With r²SCAN with spin–orbit coupling, we obtain for BiInS in C2/m, monoclinic (remark: The undoped crystal's own electrons and holes change the coefficient by 10 μV/K or more up to 10¹⁹ per cm³ at 600 K and up to 10¹⁹ at 900 K, and the second set's often at heavier doping and lower temperature too. Those values hang on the gap, and on giving electrons and holes the same relaxation time. r2SCAN usually makes a gap too narrow. HSE06 gives these bands a gap of 0.41 eV) an undoped electrical conductivity over relaxation time at 300 K of 0.0059 ×10¹⁸ per Ω m s, an undoped electrical conductivity over relaxation time at 600 K of 0.31 ×10¹⁸ per Ω m s and an undoped electrical conductivity over relaxation time at 900 K of 1.4 ×10¹⁸ per Ω m s.
With HSE06 with spin–orbit coupling, we obtain for iridarsenite (As$_2$Ir) an intrinsic conductivity per unit relaxation time (σ/τ) along the best-conducting principal axis at T = 600 K of 4.8e-05 ×10¹⁸ per Ω m s, an intrinsic conductivity per unit relaxation time (σ/τ) along the best-conducting principal axis at T = 900 K of 0.0065 ×10¹⁸ per Ω m s, a second-highest principal conductivity over scattering time at 600 K without doping of 3.6e-05 ×10¹⁸ per Ω m s, a second-highest principal conductivity over scattering time at 900 K without doping of 0.0050 ×10¹⁸ per Ω m s, a σ$_3$/τ (undoped, 600 K) of 2.7e-05 ×10¹⁸ per Ω m s and a σ$_3$/τ (undoped, 900 K) of 0.0042 ×10¹⁸ per Ω m s.
Calculations on B$_2$Li$_2$Se$_5$ in C2/c, monoclinic with r²SCAN with spin–orbit coupling yield an undoped electrical conductivity over relaxation time at 900 K of 3.5e-05 ×10¹⁸ per Ω m s.
With HSE06 with spin–orbit coupling, we obtain for InS$_2$Sc in R$\bar{3}$m, rhombohedral an a-axis electrical conductivity per relaxation time σ/τ of the undoped material at 600 K of 0.0014 ×10¹⁸ per Ω m s, an a-axis electrical conductivity per relaxation time σ/τ of the undoped material at 900 K of 0.038 ×10¹⁸ per Ω m s, a c-axis electrical conductivity per relaxation time σ/τ of the undoped material at 600 K of 0.0040 ×10¹⁸ per Ω m s and a c-axis electrical conductivity per relaxation time σ/τ of the undoped material at 900 K of 0.099 ×10¹⁸ per Ω m s.